crystal	symmetry	functional	CBM effective mass [m_0]
trigonal Mg2SnF6	P-31m, no. 162	r2SCAN	0.78